DFT results

| formula | space group | theory | result |
|---|---|---|---|
| V10Cr | C2/m | DFT (PBEsol) | cell volume V 280.7 Å³; number of atoms in the cell 22; volume per atom 12.76 Å³ |
| orthorhombic MgB4C2N2 | Cmce | r2SCAN meta-GGA | cell volume V (Z = 4) 348.5 Å³ |
| rock-salt PbTe | - | HSE06 hybrid DFT | cell volume V (Z = 4) 277.6 Å³ |
| monoclinic K2AuBr5 | C2/m | DFT (PBEsol) | cell volume V 530.4 Å³; number of atoms in the cell 16 |